Calculations on trigonal Ga<sub>3</sub>Al<sub>5</sub>N<sub>7</sub>Sb [P3m1] with r²SCAN yield a volume of the unit cell of 206.0 Å³, a number of atoms in the cell of 16 and a volume per atom of 12.88 Å³.

Calculations on hexagonal Ni<sub>2</sub>Si [P-62m] with MACE-MPA-0 (machine-learned potential) yield a cell volume of 99.08 Å³ and a number of formula units Z of 3.

With LDA, we obtain for hexagonal TiMoS<sub>2</sub>Te<sub>2</sub> [P-6m2] a unit cell volume (6 atoms) of 124.1 Å³.

Calculations on rhombohedral Sr<sub>3</sub>Zn<sub>3</sub>BiAs<sub>2</sub>H<sub>3</sub> [R3] with r2SCAN+D3(BJ)-ATM yield a volume of the unit cell (hexagonal axes) of 704.1 Å³ and a number of atoms in the cell of 36.

Calculations on monoclinic Pd<sub>3</sub>Pt<sub>2</sub>In<sub>2</sub> [C2/m] with r²SCAN yield a volume of the unit cell of 228.5 Å³ and a number of formula units Z of 2.

Calculations on tetragonal Pb<sub>3</sub>SnO<sub>4</sub> [P4mm] with rev-vdW-DF2 yield a cell volume (8 atoms) of 159.1 Å³.

With optB88-vdW, we obtain for trigonal Rb<sub>2</sub>YScS<sub>4</sub> [P-3m1] a volume of the unit cell of 206.7 Å³, a number of atoms in the cell of 8 and a volume per atom of 25.84 Å³.

With r2SCAN+rVV10, we obtain for InTeS [P21/c] a cell volume V of 331.3 Å³ and a number of atoms in the cell of 12.

With GGA-PBEsol, we obtain for SiO2 [P1] a cell volume (Z = 4) of 207.1 Å³.

Calculations on orthorhombic Cu<sub>2</sub>CdGeO<sub>4</sub> [Pmn2<sub>1</sub>] with HSE yield a unit cell volume (16 atoms) of 206.9 Å³.

Calculations on CaFeH3 [Pm-3m] with r²SCAN yield a cell volume (5 atoms) of 42.75 Å³.

With r²SCAN, we obtain for MnCr2Se4 [C2/m] a unit-cell volume of 286.9 Å³ and a number of atoms in the cell of 14.

With rSCAN, we obtain for cubic ordered Hf<sub>0.75</sub>Ti<sub>0.25</sub>RhBi [P-43m] a unit cell volume (12 atoms) of 255.0 Å³.

With SCAN+rVV10, we obtain for monoclinic Sb<sub>4</sub>O<sub>4</sub>SeS [Pm] a cell volume V (10 atoms) of 219.2 Å³ and a volume per atom of 21.92 Å³.

With r²SCAN, we obtain for orthorhombic TiNbZn<sub>4</sub> [Pmmm] a cell volume V (Z = 1) of 90.66 Å³.

With vdW-DF-C09, we obtain for rhombohedral FePt [R-3m] a conventional cell volume (hexagonal axes, 6 atoms) of 82.06 Å³.

With r²SCAN, we obtain for YCuAl [P-62m] a cell volume of 171.2 Å³ and a number of formula units Z of 3.

With LDA, we obtain for NaCl-type HgS a conventional cell volume (8 atoms) of 160.5 Å³.

With r2SCAN+D3(BJ), we obtain for monoclinic PdNb<sub>2</sub>Se<sub>3</sub>S<sub>3</sub> [Cm] a cell volume of 371.9 Å³, a number of formula units Z of 2 and a volume per atom of 20.66 Å³.

Calculations on tetragonal TaMo<sub>5</sub>Rh<sub>2</sub> [P-4m2] with GGA-PBEsol yield a cell volume V (8 atoms) of 122.0 Å³.

Calculations on Au2Hf2O5 [P21/c] with r²SCAN yield a unit cell volume of 935.3 Å³, a number of formula units Z of 8 and a volume per atom of 12.99 Å³.

With PET-OMAD-S (machine-learned potential), we obtain for C40 TaSi<sub>2</sub> [P6<sub>4</sub>22] a unit cell volume of 128.8 Å³, a number of formula units Z of 3 and a volume per atom of 14.31 Å³.

Calculations on BaS2O3 [P-1] with r2SCAN+rVV10 yield a cell volume V (Z = 2) of 223.2 Å³.

With r²SCAN, we obtain for monoclinic Ni<sub>2</sub>Pd<sub>6</sub>Te [C2/m] a cell volume V of 268.2 Å³ and a number of atoms in the cell of 18.

With MACE-MPA-0 (machine-learned potential), we obtain for CuFe [P-6m2] a unit cell volume (2 atoms) of 23.85 Å³.

Calculations on monoclinic GeSi<sub>2</sub>O<sub>6</sub> [C2/c] with GGA-PBEsol yield a conventional cell volume (36 atoms) of 527.7 Å³.

With r²SCAN, we obtain for tetragonal MoPt<sub>5</sub>Si [P4/mmm] a volume of the unit cell of 107.9 Å³ and a number of atoms in the cell of 7.

With r2SCAN+rVV10, we obtain for Rb2LiCuCl4 [Fddd] a cell volume of 1656 Å³, a number of formula units Z of 8 and a volume per atom of 25.87 Å³.

Calculations on monoclinic YSeS [Cm] with HSE yield a conventional cell volume of 295.8 Å³, a number of formula units Z of 4 and a volume per atom of 24.65 Å³.

With r²SCAN, we obtain for tetragonal MgPd<sub>6</sub>Pb [P4/mmm] a unit-cell volume of 128.5 Å³ and a number of formula units Z of 1.

With GGA-PBEsol, we obtain for tetragonal ZrSnC<sub>2</sub> [P-4m2] a cell volume V (Z = 1) of 64.60 Å³ and a volume per atom of 16.15 Å³.

Calculations on cubic ScGa [Pm-3m] with RPBE yield a conventional cell volume of 39.02 Å³, a number of formula units Z of 1 and a volume per atom of 19.51 Å³.